PET-OMATPES, in a cluster expansion on structures that the potential relaxed and DFT didn't gives Be2 Co4 Nb1 Si2 (space group I4/mmm) (pair: Be Si) an ordering energy ΔE_ord (CE trained on ML potential energies) of 93 meV/atom.